formula & symmetry & theory & valence-band separation E$_{v1}$ − E$_{v2}$ [eV] \\
\hline
C$_{8}$H$_{6}$F$_{8}$N$_{4}$O$_{8}$ & P2$_{1}$/c & r2SCAN+rVV10 & 0.00 \\
B$_{2}$Cl$_{8}$KTl & R-3 & r2SCAN+rVV10 & 0.00 \\
CsBi & P21/c & r2SCAN+rVV10 & 0.00 \\
RbKZn2P2 & P-3m1 & r2SCAN+rVV10 & 0.00 \\